SiTe [R3m] by r2SCAN+rVV10 => modulus of elasticity in shear 39 GPa, modulus of elasticity 89 GPa
WMo$_2$Si$_6$ [C222] by r2SCAN meta-GGA => modulus of elasticity in shear 166 GPa, modulus of elasticity 400 GPa, Poisson's ratio 0.21, volumetric mass density 7.54 g/cm³, modulus of hydrostatic compression 227 GPa, elastic anisotropy index Aᵁ 0.05
Sc$_3$Pd$_{12}$Sn [P4/mmm] by r2SCAN meta-GGA => modulus of elasticity in shear 58.7 GPa, modulus of elasticity 157 GPa, Poisson's ratio 0.34, volumetric mass density 10.1 g/cm³, modulus of hydrostatic compression 161 GPa, elastic anisotropy index Aᵁ 1.1
Ni3CdN [Pm-3m] by r2SCAN meta-GGA => modulus of elasticity in shear 73.9 GPa, modulus of elasticity 198 GPa, Poisson's ratio 0.34, volumetric mass density 9.04 g/cm³, modulus of hydrostatic compression 203 GPa, elastic anisotropy index Aᵁ 0.11
HfTa$_3$Ni$_2$ [Fmm2] by r2SCAN meta-GGA => modulus of elasticity in shear 59.4 GPa, modulus of elasticity 163 GPa, Poisson's ratio 0.37, volumetric mass density 14.6 g/cm³, modulus of hydrostatic compression 206 GPa, elastic anisotropy index Aᵁ 0.99
KBa3Hf2Nb2O12 [P-4m2] by r2SCAN+rVV10 => modulus of elasticity in shear 108 GPa, modulus of elasticity 272 GPa
Ti$_5$Si [Cmmm] by r2SCAN meta-GGA => modulus of elasticity in shear 59.3 GPa, modulus of elasticity 153 GPa, Poisson's ratio 0.29, volumetric mass density 4.56 g/cm³, modulus of hydrostatic compression 121 GPa, elastic anisotropy index Aᵁ 0.82
Sc2BiS [R3m] by r2SCAN meta-GGA => modulus of elasticity in shear 32.5 GPa, modulus of elasticity 85.8 GPa, Poisson's ratio 0.32, volumetric mass density 6.30 g/cm³, modulus of hydrostatic compression 76.0 GPa, elastic anisotropy index Aᵁ 1.5
Ba$_2$MnSe$_3$ [Pnma] by r2SCAN+rVV10 => modulus of elasticity in shear 23.7 GPa, modulus of elasticity 59.9 GPa, Poisson's ratio 0.26, volumetric mass density 5.22 g/cm³, modulus of hydrostatic compression 42.0 GPa, elastic anisotropy index Aᵁ 0.19
MoOsBe [Pnma] by r2SCAN meta-GGA => modulus of elasticity in shear 150 GPa, modulus of elasticity 382 GPa
SrNi$_4$Sn$_2$ [I4/mcm] by r2SCAN+rVV10 => modulus of elasticity in shear 40 GPa, modulus of elasticity 108 GPa
Zr$_2$CoH$_5$ [P4/ncc] by r2SCAN meta-GGA => modulus of elasticity in shear 76.6 GPa, modulus of elasticity 195 GPa, Poisson's ratio 0.27, volumetric mass density 6.10 g/cm³, modulus of hydrostatic compression 144 GPa, elastic anisotropy index Aᵁ 0.08
LaCoIr [C2/m] by r2SCAN meta-GGA => modulus of elasticity in shear 38.4 GPa, modulus of elasticity 105 GPa, Poisson's ratio 0.36, volumetric mass density 11.9 g/cm³, modulus of hydrostatic compression 126 GPa, elastic anisotropy index Aᵁ 0.75
SrCuZnGa [R3m] by r2SCAN meta-GGA => modulus of elasticity in shear 25.6 GPa, modulus of elasticity 66.4 GPa, Poisson's ratio 0.30, volumetric mass density 5.44 g/cm³, modulus of hydrostatic compression 52.6 GPa, elastic anisotropy index Aᵁ 2.4
LaRhPdSi2 [I-4m2] by r2SCAN meta-GGA => modulus of elasticity in shear 43.7 GPa, modulus of elasticity 118 GPa, Poisson's ratio 0.35, volumetric mass density 7.53 g/cm³, modulus of hydrostatic compression 127 GPa, elastic anisotropy index Aᵁ 3.6
Ho4NiB14 [P4/mnc] by r2SCAN meta-GGA => modulus of elasticity in shear 165 GPa, modulus of elasticity 386 GPa, Poisson's ratio 0.17, volumetric mass density 7.49 g/cm³, modulus of hydrostatic compression 193 GPa, elastic anisotropy index Aᵁ 0.08
TeSe$_5$ [C2] by r2SCAN+rVV10 => modulus of elasticity in shear 12 GPa, modulus of elasticity 31 GPa
Cs$_2$Te [Pnma] by r2SCAN+rVV10 => modulus of elasticity in shear 4.6 GPa, modulus of elasticity 11.8 GPa, Poisson's ratio 0.29, volumetric mass density 4.48 g/cm³, modulus of hydrostatic compression 6.0 GPa, elastic anisotropy index Aᵁ 3.3; vs lab value: density 4.3 g/cm³ (pycnometric)
CsYTe$_4$ [P4/nbm] by r2SCAN+rVV10 => modulus of elasticity in shear 18.3 GPa, modulus of elasticity 45.8 GPa, Poisson's ratio 0.25, volumetric mass density 5.50 g/cm³, modulus of hydrostatic compression 29.6 GPa, elastic anisotropy index Aᵁ 1.4
CdSbI [P21/m] by r2SCAN+rVV10 => modulus of elasticity in shear 9.3 GPa, modulus of elasticity 22.7 GPa, Poisson's ratio 0.22, volumetric mass density 5.28 g/cm³, modulus of hydrostatic compression 10.8 GPa, elastic anisotropy index Aᵁ 2.7
LaY2Sb3 [P-3m1] by r2SCAN+rVV10 => modulus of elasticity in shear 37.6 GPa, modulus of elasticity 94.0 GPa, Poisson's ratio 0.25, volumetric mass density 6.04 g/cm³, modulus of hydrostatic compression 62.6 GPa, elastic anisotropy index Aᵁ 1.3
Ni$_2$SeS [Cmm2] by r2SCAN meta-GGA => modulus of elasticity in shear 21.3 GPa, modulus of elasticity 55.5 GPa, Poisson's ratio 0.31, volumetric mass density 5.45 g/cm³, modulus of hydrostatic compression 47.4 GPa, elastic anisotropy index Aᵁ 0.07
C$_{22}$H$_{34}$CoN$_2$O$_{20}$Zn [P$\bar{1}$] by r2SCAN+U+rVV10 => modulus of elasticity in shear 12.0 GPa, modulus of elasticity 31.7 GPa, Poisson's ratio 0.32, volumetric mass density 1.84 g/cm³, modulus of hydrostatic compression 21.2 GPa, elastic anisotropy index Aᵁ 4.2
CuC$_6$O$_6$S$_2$F$_4$·6H$_2$O [P$\bar{1}$] by r2SCAN+rVV10 => modulus of elasticity in shear 7.5 GPa, modulus of elasticity 19.9 GPa, Poisson's ratio 0.32, volumetric mass density 2.20 g/cm³, modulus of hydrostatic compression 12.6 GPa, elastic anisotropy index Aᵁ 5.7
ZrNb$_3$In$_2$C$_2$ [P3m1] by r2SCAN meta-GGA => modulus of elasticity in shear 99 GPa, modulus of elasticity 247 GPa
La$_3$Au$_4$Sn$_2$ [C2/m] by r2SCAN meta-GGA => modulus of elasticity in shear 33.8 GPa, modulus of elasticity 88.6 GPa, Poisson's ratio 0.31, volumetric mass density 10.4 g/cm³, modulus of hydrostatic compression 71.7 GPa, elastic anisotropy index Aᵁ 0.40
Hf$_4$InSnC$_2$ [P$\bar{6}$m2] by r2SCAN meta-GGA => modulus of elasticity in shear 99.8 GPa, modulus of elasticity 243 GPa, Poisson's ratio 0.22, volumetric mass density 11.6 g/cm³, modulus of hydrostatic compression 144 GPa, elastic anisotropy index Aᵁ 0.01
hexagonal PtPb by r2SCAN meta-GGA => modulus of elasticity in shear 34 GPa, modulus of elasticity 92 GPa
CuInTeS [I212121] by r2SCAN meta-GGA => modulus of elasticity in shear 23 GPa, modulus of elasticity 62 GPa
GaSiSe$_3$ [P$\bar{3}$1m] by r2SCAN+rVV10 => modulus of elasticity in shear 19 GPa, modulus of elasticity 50 GPa
LaNi$_4$Sn$_2$ [I4/mcm] by r2SCAN meta-GGA => modulus of elasticity in shear 37.2 GPa, modulus of elasticity 102 GPa, Poisson's ratio 0.37, volumetric mass density 8.66 g/cm³, modulus of hydrostatic compression 127 GPa, elastic anisotropy index Aᵁ 1.8
Bi$_2$In$_2$Se$_5$ [P$\bar{3}$m1] by r2SCAN+rVV10 => modulus of elasticity in shear 19 GPa, modulus of elasticity 50 GPa